ordered Hg₀.₇₅Cd₀.₂₅Te (100) surface (space group P4̄3m) by r2SCAN+rVV10 => γ_surf 0.23 J/m2
Sr₂TaN₃ (201) surface (space group Cmcm) by r2SCAN => γ_surf 1.07 J/m2
Sc₆As₅Te (101̄) surface (space group C2/m), top layer Sc, then Sc₄As₅Te by r2SCAN => γ_surf 0.65 J/m2
ScRe2O6 (space group P21/c), (001) surface, ending in O over O and Re by r2SCAN => γ_surf 1.78 J/m2
BaMgAu₂Ga (100) surface (space group I4̄m2), 8.9 Å thick film by BEEF-vdW (remark: doubtful: it includes the strain energy of another functional's geometry) => γ_surf 0.72 J/m2
TiMnRu₂Si₂ (0001) surface (space group P3̄m1), treated as non-magnetic by PBEsol => γ_surf 2.55 J/m2
ZrAu₃ (100) surface (space group Pmmn), 7.2 Å thick film by r2SCAN+SOC (remark: doubtful: it includes the strain energy of another functional's geometry) => γ_surf 1.43 J/m2
Mn₃Fe (11̄1) surface (space group P1) by r2SCAN => γ_surf 1.84 J/m2